{"compound": "Cs2Na2ThSe4", "space_group": "C2/m", "method": "r²SCAN+rVV10", "energy above hull (E_hull) [meV atom⁻¹]": 27, "crystal binding energy relative to isolated atoms [eV/atom]": 3.95, "calculated density [g cm⁻³]": 4.86, "ΔH_f (incl. SOC) [eV/atom]": -1.623}